Calculated properties

[r²SCAN] Fe15Si in No. 221: electronic density of states at the Fermi level N(EF) = 0.51 per eV per atom
[r²SCAN] YPt3Zn2 in No. 194: electronic density of states at the Fermi level N(EF) = 0.39 per eV per atom